BaSrZr2O6 in P4/mmm was studied in PET-OMat-S (machine-learned potential), where its volume of the unit cell (10 atoms) equals 148.6 Å³ and its volume per atom equals 14.86 Å³.
K5Na7O6 in P1 was studied in r2SCAN meta-GGA, where its conventional cell volume (18 atoms) equals 312.3 Å³.
Within PET-MAD-S 1.6+D3(BJ) (machine-learned potential), In3GaP4 in Amm2 is found to have a cell volume V (16 atoms) of 383.4 Å³.
Within r2SCAN meta-GGA, Ra3Si6O9N4 in P3 is found to have a unit-cell volume (22 atoms) of 322.3 Å³ and a volume per atom of 14.65 Å³.
Within r2SCAN meta-GGA, SrAl2SnO6 in P4/mmm is found to have a unit cell volume (Z = 1) of 102.2 Å³.
V7SnO12 in P1 was studied in PBE+U, where its cell volume V equals 222.0 Å³ and its number of atoms in the cell equals 20.
Within PET-MAD-S 1.6 (machine-learned potential), CaOBr in C2/m is found to have a unit-cell volume (12 atoms) of 271.7 Å³.
VPtS4 in P2/m was studied in DFT-LDA, where its conventional cell volume equals 100.6 Å³ and its number of formula units Z equals 1.
Within PET-OMat-S (machine-learned potential), Ba3HfTiMnO9 in P3m1 is found to have a unit cell volume of 200.9 Å³, a number of atoms in the cell of 15 and a volume per atom of 13.39 Å³.
Within r2SCAN meta-GGA, CsNF6 in R-3m is found to have a cell volume V (hexagonal axes, 24 atoms) of 384.2 Å³.
Within r²SCAN+rVV10, ZnAl2GeAs4 in I-42m is found to have a cell volume V of 360.2 Å³, a number of formula units Z of 2 and a volume per atom of 22.51 Å³.
SrNbNO2 in P4mm was studied in vdW-DF3-opt2, where its cell volume equals 68.90 Å³ and its number of atoms in the cell equals 5.